Calculated properties

When Lu(OH)2Cl (Pnma) (at 300 K) is calculated with r2SCAN+rVV10, the median mean free path of heat carriers is 25 nm, the κ-weighted median phonon speed is 2.3 km s⁻¹ and the median heat-carrier lifetime is 10 ps.
When BaAg2O4 (I41/a, no. 88) (at T = 300 K) is calculated with r²SCAN, the median mean free path of heat carriers is 72 nm, the κ-weighted median phonon speed is 2.3 km s⁻¹ and the median heat-carrier lifetime is 26 ps.
When Ca3NF3 (Pm-3m, no. 221) (at T = 600 K) is calculated with r²SCAN, the median mean free path of heat carriers is 13 nm, the κ-weighted median phonon speed is 3.9 km s⁻¹ and the median heat-carrier lifetime is 3.9 ps.
When Dy2HfS5 (Pnma, no. 62) (at T = 300 K) is calculated with r²SCAN, the median mean free path of heat carriers is 44 nm, the κ-weighted median phonon speed is 2.4 km s⁻¹ and the median heat-carrier lifetime is 17 ps.
We ran r²SCAN on SrHfO3 (strontium hafnate) (R-3, no. 148) (at T = 600 K) and found that its median mean free path of heat carriers is 31 nm, its κ-weighted median phonon speed is 2.8 km s⁻¹ and its median heat-carrier lifetime is 9.6 ps.
We ran r2SCAN+rVV10 on PtS2 (platinum disulfide) (R-3m, no. 166) (at T = 300 K) and found that its median mean free path of heat carriers is 220 nm, its κ-weighted median phonon speed is 3.0 km s⁻¹ and its median heat-carrier lifetime is 53 ps.
We ran r2SCAN+rVV10 on GaOCl (gallium oxychloride) (Pmmn, no. 59) (at T = 600 K) and found that its median mean free path of heat carriers is 24 nm, its κ-weighted median phonon speed is 3.3 km s⁻¹ and its median heat-carrier lifetime is 7.9 ps.
When AuInS2 (P63/mmc, no. 194) (at T = 600 K) is calculated with r²SCAN, the median mean free path of heat carriers is 29 nm, the κ-weighted median phonon speed is 2.1 km s⁻¹ and the median heat-carrier lifetime is 14 ps.